DFT results

With PBEsol+DMFT at 600 K, paramagnetic, we obtain for cubic Ni₆SiO₈ (Fm3̄m, #225) (double counting: following, kelvin: 600) a gap of the paramagnet by DMFT of 4.9 eV, a paramagnet's largest lasting local moment along one axis by DMFT of 1.9 μB and a largest instantaneous local moment along one axis by DMFT of 1.91 μB.

Calculations on Rb2FeCl4 (I4/mmm) (double counting: following, kelvin: 600) with PBEsol+DMFT at 600 K, paramagnetic yield a gap of the paramagnet by DMFT of 4.0 eV, a paramagnet's largest lasting local moment along one axis by DMFT of 3.9 μB and a largest instantaneous local moment along one axis by DMFT of 3.88 μB.

With PBEsol+DMFT at 600 K, paramagnetic, we obtain for β-MnO2 (P42/mnm) (double counting: following, kelvin: 600) a gap of the paramagnet by DMFT of 1.6 eV, a paramagnet's largest lasting local moment along one axis by DMFT of 2.9 μB and a largest instantaneous local moment along one axis by DMFT of 3.11 μB. In the lab, MnO2 (pyrolusite, P42/mnm) shows a band gap of 0.25 eV.

Calculations on CaMnSi2O6 (C2/c) (double counting: following, kelvin: 600) with PBEsol+DMFT at 600 K, paramagnetic yield a gap of the paramagnet by DMFT of 4.8 eV, a paramagnet's largest lasting local moment along one axis by DMFT of 4.9 μB and a largest instantaneous local moment along one axis by DMFT of 4.87 μB.

With PBEsol+DMFT at 600 K, paramagnetic, we obtain for monoclinic Li₃Ni₂RuO₆ (C2/m, #12) (double counting: following, kelvin: 600) a gap of the paramagnet by DMFT of 1.7 eV, a paramagnet's largest lasting local moment along one axis by DMFT of 2.6 μB and a largest instantaneous local moment along one axis by DMFT of 2.82 μB.

Calculations on Sr2CoMnO5 (Ima2) (double counting: following, kelvin: 600) with PBEsol+DMFT at 600 K, paramagnetic yield a gap of the paramagnet by DMFT of 0.0 eV, a paramagnet's largest lasting local moment along one axis by DMFT of 3.9 μB and a largest instantaneous local moment along one axis by DMFT of 4.01 μB.

With PBEsol+DMFT at 600 K, paramagnetic, we obtain for tetragonal Ba₂Mn₃Sb₂O₂ (I4/mmm, #139) (double counting: following, kelvin: 600) a gap of the paramagnet by DMFT of 1.0 eV, a paramagnet's largest lasting local moment along one axis by DMFT of 4.8 μB and a largest instantaneous local moment along one axis by DMFT of 4.83 μB.

With PBEsol+DMFT at 600 K, paramagnetic, we obtain for CoSeO3·H2O (P21) (double counting: following, kelvin: 600) a gap of the paramagnet by DMFT of 4.2 eV, a paramagnet's largest lasting local moment along one axis by DMFT of 2.9 μB and a largest instantaneous local moment along one axis by DMFT of 2.90 μB.